Computed values

At the r²SCAN level, Y2CSe in R-3m shows a square root of the per-axis mean-square displacement (MSD) of Y at 298 K of 0.069 Å, a square root of the per-axis mean-square displacement (MSD) of C at 298 K of 0.082 Å and a square root of the per-axis mean-square displacement (MSD) of Se at 298 K of 0.072 Å.

At the r²SCAN+rVV10 level, Cs3RbK2Bi2 in P3m1, no. 156 shows a square root of the per-axis mean-square displacement (MSD) of Cs at 298 K of 0.203 Å, a square root of the per-axis mean-square displacement (MSD) of Rb at 298 K of 0.220 Å, a square root of the per-axis mean-square displacement (MSD) of K at 298 K of 0.225 Å and a square root of the per-axis mean-square displacement (MSD) of Bi at 298 K of 0.163 Å.